Simulation summary

| compound | space group | theory | remark | result |
|---|---|---|---|---|
| VFe<sub>2</sub>S<sub>4</sub> | Cm | r²SCAN | doubtful: a missing or small moment may come from starting with too little spin, or none | cell volume (Z = 2) 194.2 Å³ |
| HfVTi2O8 | Pmm2 | r²SCAN | - | conventional cell volume 120.6 Å³; number of atoms in the cell 12 |
| PbSnO3 | R3m | r2SCANh | - | conventional cell volume (hexagonal axes) 205.3 Å³; number of formula units Z 3 |
| CrWN<sub>2</sub> | Pmm2 | MACE-MPA-0 (machine-learned potential) | - | unit cell volume 36.27 Å³; number of atoms in the cell 4 |